DFT results

1. Ba2Nb2O7 (C2/m), holes: r2SCAN+SOC Seebeck coefficient S at T = 600 K and doping concentration 1e+18 cm⁻³ 771 uV/K, Seebeck coefficient S at T = 600 K and doping concentration 1e+19 cm⁻³ 572 uV/K, Seebeck coefficient S at T = 600 K and doping concentration 1e+20 cm⁻³ 375 uV/K, Seebeck coefficient S at T = 600 K and doping concentration 1e+21 cm⁻³ 182 uV/K
2. rhombohedral Li7NbO6 (R3), holes: r2SCAN+SOC Seebeck coefficient S at T = 600 K and doping concentration 1e+18 cm⁻³ 774 uV/K, Seebeck coefficient S at T = 600 K and doping concentration 1e+19 cm⁻³ 576 uV/K, Seebeck coefficient S at T = 600 K and doping concentration 1e+20 cm⁻³ 380 uV/K, Seebeck coefficient S at T = 600 K and doping concentration 1e+21 cm⁻³ 205 uV/K
3. orthorhombic vanadium dioxyfluoride (VO2F) (Pnma), holes: r2SCAN+SOC Seebeck coefficient S at T = 600 K and doping concentration 1e+18 cm⁻³ 780 uV/K, Seebeck coefficient S at T = 600 K and doping concentration 1e+19 cm⁻³ 581 uV/K, Seebeck coefficient S at T = 600 K and doping concentration 1e+20 cm⁻³ 383 uV/K, Seebeck coefficient S at T = 600 K and doping concentration 1e+21 cm⁻³ 187 uV/K
4. Sr2GeN2 (Cmce), holes: r2SCAN+SOC (remark: The undoped crystal's own electrons and holes change the coefficient by 10 μV/K or more up to 10²⁰ per cm³ at 300 K, up to 10²⁰ at 600 K and up to 10²⁰ at 900 K, and the second set's often at heavier doping and lower temperature too. Those values, of which some even have their sign reversed, hang on the overlap, and on giving electrons and holes the same relaxation time. r2SCAN can close a real gap. HSE06 gives these bands a gap of 0.01 eV) Seebeck coefficient S at T = 600 K and doping concentration 1e+18 cm⁻³ -19 uV/K, Seebeck coefficient S at T = 600 K and doping concentration 1e+19 cm⁻³ -15 uV/K, Seebeck coefficient S at T = 600 K and doping concentration 1e+20 cm⁻³ 24 uV/K, Seebeck coefficient S at T = 600 K and doping concentration 1e+21 cm⁻³ 41 uV/K
5. GaAlSb2 (I-42d), holes: HSE06+SOC Seebeck coefficient S at T = 600 K and doping concentration 1e+18 cm⁻³ 507 uV/K, Seebeck coefficient S at T = 600 K and doping concentration 1e+19 cm⁻³ 312 uV/K, Seebeck coefficient S at T = 600 K and doping concentration 1e+20 cm⁻³ 141 uV/K, Seebeck coefficient S at T = 600 K and doping concentration 1e+21 cm⁻³ 52 uV/K
6. zircon terbium vanadate, electrons: HSE06 Seebeck coefficient S at T = 600 K and doping concentration 1e+18 cm⁻³ -597 uV/K, Seebeck coefficient S at T = 600 K and doping concentration 1e+19 cm⁻³ -399 uV/K, Seebeck coefficient S at T = 600 K and doping concentration 1e+20 cm⁻³ -209 uV/K, Seebeck coefficient S at T = 600 K and doping concentration 1e+21 cm⁻³ -68 uV/K
7. Li6Si2O7 (P-421m), electrons: r2SCAN+SOC Seebeck coefficient S at T = 600 K and doping concentration 1e+18 cm⁻³ -528 uV/K, Seebeck coefficient S at T = 600 K and doping concentration 1e+19 cm⁻³ -332 uV/K, Seebeck coefficient S at T = 600 K and doping concentration 1e+20 cm⁻³ -150 uV/K, Seebeck coefficient S at T = 600 K and doping concentration 1e+21 cm⁻³ -46 uV/K
8. Sc2SiO5 (I41/amd), electrons: HSE06+SOC Seebeck coefficient S at T = 600 K and doping concentration 1e+18 cm⁻³ -548 uV/K, Seebeck coefficient S at T = 600 K and doping concentration 1e+19 cm⁻³ -351 uV/K, Seebeck coefficient S at T = 600 K and doping concentration 1e+20 cm⁻³ -167 uV/K, Seebeck coefficient S at T = 600 K and doping concentration 1e+21 cm⁻³ -48 uV/K
9. YbMgGa4 (P-6m2), electrons: r2SCAN+SOC (remark: The undoped crystal's own electrons and holes change the coefficient by 10 μV/K or more up to 10²¹ per cm³ at 300 K, up to 10²¹ at 600 K and up to 10²¹ at 900 K, and the second set's often at heavier doping and lower temperature too. Those values hang on the overlap, and on giving electrons and holes the same relaxation time. r2SCAN can close a real gap. HSE06 gives these bands no gap) Seebeck coefficient S at T = 600 K and doping concentration 1e+18 cm⁻³ -54 uV/K, Seebeck coefficient S at T = 600 K and doping concentration 1e+19 cm⁻³ -54 uV/K, Seebeck coefficient S at T = 600 K and doping concentration 1e+20 cm⁻³ -53 uV/K, Seebeck coefficient S at T = 600 K and doping concentration 1e+21 cm⁻³ -46 uV/K
10. Ga2SnO4 (Ama2), electrons: HSE06+SOC Seebeck coefficient S at T = 600 K and doping concentration 1e+18 cm⁻³ -685 uV/K, Seebeck coefficient S at T = 600 K and doping concentration 1e+19 cm⁻³ -488 uV/K, Seebeck coefficient S at T = 600 K and doping concentration 1e+20 cm⁻³ -296 uV/K, Seebeck coefficient S at T = 600 K and doping concentration 1e+21 cm⁻³ -125 uV/K
11. chalcopyrite lithium indium diselenide, holes: r2SCAN+SOC Seebeck coefficient S at T = 600 K and doping concentration 1e+18 cm⁻³ 648 uV/K, Seebeck coefficient S at T = 600 K and doping concentration 1e+19 cm⁻³ 451 uV/K, Seebeck coefficient S at T = 600 K and doping concentration 1e+20 cm⁻³ 262 uV/K, Seebeck coefficient S at T = 600 K and doping concentration 1e+21 cm⁻³ 109 uV/K
12. rhombohedral Y2AgF7 (R-3m), holes: r2SCAN+SOC (remark: The holes are so heavy that they may hop rather than move in bands, which the calculation assumes) Seebeck coefficient S at T = 600 K and doping concentration 1e+18 cm⁻³ 804 uV/K, Seebeck coefficient S at T = 600 K and doping concentration 1e+19 cm⁻³ 606 uV/K, Seebeck coefficient S at T = 600 K and doping concentration 1e+20 cm⁻³ 408 uV/K, Seebeck coefficient S at T = 600 K and doping concentration 1e+21 cm⁻³ 218 uV/K
13. rhombohedral RbSn2(PO4)3 (R-3), electrons: HSE06+SOC Seebeck coefficient S at T = 600 K and doping concentration 1e+18 cm⁻³ -497 uV/K, Seebeck coefficient S at T = 600 K and doping concentration 1e+19 cm⁻³ -302 uV/K, Seebeck coefficient S at T = 600 K and doping concentration 1e+20 cm⁻³ -127 uV/K
14. Hf2TiNi2Pd2As4 (Pm), electrons: HSE06+SOC Seebeck coefficient S at T = 600 K and doping concentration 1e+18 cm⁻³ 1 uV/K, Seebeck coefficient S at T = 600 K and doping concentration 1e+19 cm⁻³ -1 uV/K, Seebeck coefficient S at T = 600 K and doping concentration 1e+20 cm⁻³ -13 uV/K, Seebeck coefficient S at T = 600 K and doping concentration 1e+21 cm⁻³ -55 uV/K
15. monoclinic SrHfGeO5 (C2/c), electrons: HSE06+SOC Seebeck coefficient S at T = 600 K and doping concentration 1e+18 cm⁻³ -478 uV/K, Seebeck coefficient S at T = 600 K and doping concentration 1e+19 cm⁻³ -283 uV/K, Seebeck coefficient S at T = 600 K and doping concentration 1e+20 cm⁻³ -114 uV/K
16. hexagonal CsMo3Se3 (P63/m), holes: HSE06+SOC Seebeck coefficient S at T = 600 K and doping concentration 1e+18 cm⁻³ -3 uV/K, Seebeck coefficient S at T = 600 K and doping concentration 1e+19 cm⁻³ -1 uV/K, Seebeck coefficient S at T = 600 K and doping concentration 1e+20 cm⁻³ 2 uV/K